crystal; space group; system; method; work function [eV]
CuNiO2; C2/m; (100) surface, 7.2 Å film; DFT (PBEsol); 4.89
ThRu2Si2; I4/mmm; (105) surface; r2SCAN meta-GGA; 3.63